tetragonal CsBH2F2 (space group P-4m2, tetragonal), Pmm2 order with 67% unlike pairs / SevenNet-l3i5 (machine-learned potential) / bulk modulus: 8 GPa
rhombohedral La3Rh7Pd2 (space group R-3m, rhombohedral) / r2SCAN / bulk modulus: 154 GPa
tetragonal SrY3In4 (space group P4/mmm, tetragonal) / r2SCAN / bulk modulus: 53 GPa
tetragonal FeCo2Pd2 (space group I4/mmm, tetragonal) / r2SCAN / bulk modulus: 191 GPa